First-principles data

Pd5CuIn2 (Pbam) by r2SCAN meta-GGA → n(In 5p) per atom summed over filled states 1.9, DOS-weighted average of E − EF over occupied In 5p states -3.73 eV
Hf4TiC5 (I4/m) by r2SCAN meta-GGA → n(Hf 5d) per atom summed over filled states 2.8, n(Ti 3d) per atom summed over filled states 2.6, DOS-weighted average of E − EF over occupied Ti 3d states -2.72 eV, n(C 2p) per atom summed over filled states 3.3, DOS-weighted average of E − EF over occupied C 2p states -2.87 eV
HfIr4Zn2Sn (P4/mmm) by r2SCAN meta-GGA → n(Sn 5s) per atom summed over filled states 1.3, DOS-weighted average of E − EF over occupied Sn 5s states -9.30 eV, n(Sn 5p) per atom summed over filled states 2.9, DOS-weighted average of E − EF over occupied Sn 5p states -5.06 eV
TlCa2PuCl8 (P2/m) by r2SCAN+U → n(Cl 3p) per atom summed over filled states 5.6, centroid of the occupied Cl 3p PDOS (E_VBM = 0) -2.59 eV
CaAl11 (I41/amd) by r2SCAN meta-GGA → n(Al 3p) per atom summed over filled states 2.1, DOS-weighted average of E − EF over occupied Al 3p states -4.14 eV
Li3Sc3TiTe8 (R-3m) by r2SCAN+rVV10 → n(Sc 3d) per atom summed over filled states 1.7, n(Ti 3d) per atom summed over filled states 2.6, centroid of the occupied Ti 3d PDOS (E_VBM = 0) -2.56 eV, n(Te 5s) per atom summed over filled states 1.8, centroid of the occupied Te 5s PDOS (E_VBM = 0) -11.03 eV, n(Te 5p) per atom summed over filled states 4.7
V6Mo5Sb (Immm) by r2SCAN meta-GGA → n(Sb 5p) per atom summed over filled states 3.6, DOS-weighted average of E − EF over occupied Sb 5p states -4.82 eV
La2Ni4Ge3Sb (P4mm) by r2SCAN meta-GGA → n(La 5d) per atom summed over filled states 2.3, DOS-weighted average of E − EF over occupied La 5d states -2.63 eV, n(La 4f) per atom summed over filled states 0.2, DOS-weighted average of E − EF over occupied La 4f states -1.96 eV, n(Ni 3d) per atom summed over filled states 8.9, DOS-weighted average of E − EF over occupied Ni 3d states -1.86 eV